Simulation summary

We ran r²SCAN+U+rVV10 on CsCd2VCl8 (P-1) and found that its electron DOS mass mde is 6.2 m₀, its conduction-band effective DOS at 300 K is 3.9e+20 cm⁻³, its energy offset of the next same-spin conduction band is 1.19 eV, its hole eff. mass is 18 m₀, its density of states effective mass of holes is 11 m₀ and its valence-band effective DOS at 300 K is 9.2e+20 cm⁻³. When ErAl3C3 (P63/mmc) is calculated with DFT-r2SCAN, the electron DOS mass mde is 0.84 m₀, the conduction-band effective DOS at 300 K is 1.9e+19 cm⁻³, the ΔE to next CB is 0.17 eV, the hole eff. mass is 0.36 m₀, the density of states effective mass of holes is 0.54 m₀ and the valence-band effective DOS at 300 K is 9.8e+18 cm⁻³. We ran r²SCAN+rVV10 on Cs2MgCl4 (Pnma) and found that its electron DOS mass mde is 0.42 m₀, its conduction-band effective DOS at 300 K is 6.7e+18 cm⁻³, its ΔE to next CB is 0.91 eV, its hole eff. mass is 3.3 m₀, its density of states effective mass of holes is 9.2 m₀ and its valence-band effective DOS at 300 K is 6.9e+20 cm⁻³. When Li2YSbS4 (Imma) is calculated with DFT-r2SCAN, the electron DOS mass mde is 1.3 m₀, the conduction-band effective DOS at 300 K is 3.7e+19 cm⁻³, the ΔE to next CB is 0.00 eV, the hole eff. mass is 0.47 m₀, the density of states effective mass of holes is 0.54 m₀ and the valence-band effective DOS at 300 K is 1e+19 cm⁻³. We ran DFT-r2SCAN on Li2Ag(CO3)2 (P-1) and found that its electron DOS mass mde is 19 m₀, its conduction-band effective DOS at 300 K is 2e+21 cm⁻³, its energy offset of the next same-spin conduction band is 3.78 eV, its hole eff. mass is 5.3 m₀, its density of states effective mass of holes is 13 m₀ and its valence-band effective DOS at 300 K is 1.1e+21 cm⁻³. When Cs2CuBr7 (I4/mmm) is calculated with r²SCAN+rVV10, the electron DOS mass mde is 1.3 m₀, the conduction-band effective DOS at 300 K is 3.6e+19 cm⁻³, the ΔE to next CB is 1.43 eV, the hole eff. mass is 1.6 m₀, the density of states effective mass of holes is 7.8 m₀ and the valence-band effective DOS at 300 K is 5.5e+20 cm⁻³. When Tl4InI5 (I4/m) is calculated with r²SCAN+rVV10, the electron DOS mass mde is 0.76 m₀, the conduction-band effective DOS at 300 K is 1.6e+19 cm⁻³, the ΔE to next CB is 0.56 eV, the hole eff. mass is 0.54 m₀, the density of states effective mass of holes is 1.3 m₀ and the valence-band effective DOS at 300 K is 3.9e+19 cm⁻³. We ran r²SCAN+rVV10 on LiSrPuBr6 (P-31c) and found that its electron DOS mass mde is 20 m₀, its conduction-band effective DOS at 300 K is 2.2e+21 cm⁻³, its energy offset of the next same-spin conduction band is 0.00 eV, its energy separation to the opposite-spin conduction band minimum is 1.66 eV, its density of states effective mass of holes is 24 m₀ and its valence-band effective DOS at 300 K is 3e+21 cm⁻³. When Th2H2SeS2 (R-3m) is calculated with r²SCAN+rVV10, the electron DOS mass mde is 0.86 m₀, the conduction-band effective DOS at 300 K is 2e+19 cm⁻³, the ΔE to next CB is 0.09 eV, the hole eff. mass is 1.8 m₀, the density of states effective mass of holes is 8.8 m₀ and the valence-band effective DOS at 300 K is 6.5e+20 cm⁻³. When CdZnSe2 (R3m) is calculated with r²SCAN+rVV10, the electron DOS mass mde is 0.11 m₀, the conduction-band effective DOS at 300 K is 9.2e+17 cm⁻³, the ΔE to next CB is 1.67 eV, the hole eff. mass is 0.64 m₀, the density of states effective mass of holes is 1.5 m₀ and the valence-band effective DOS at 300 K is 4.6e+19 cm⁻³. We ran r²SCAN+rVV10 on SrLaAsTe (R3m) and found that its electron DOS mass mde is 1.0 m₀, its conduction-band effective DOS at 300 K is 2.6e+19 cm⁻³, its ΔE to next CB is 1.61 eV, its hole eff. mass is 0.65 m₀, its density of states effective mass of holes is 0.97 m₀ and its valence-band effective DOS at 300 K is 2.4e+19 cm⁻³. We ran DFT-r2SCAN on LiVOsSi (F-43m) and found that its electron DOS mass mde is 1.1 m₀, its conduction-band effective DOS at 300 K is 2.9e+19 cm⁻³, its ΔE to next CB is 1.08 eV, its hole eff. mass is 0.65 m₀, its density of states effective mass of holes is 2.7 m₀ and its valence-band effective DOS at 300 K is 1.1e+20 cm⁻³.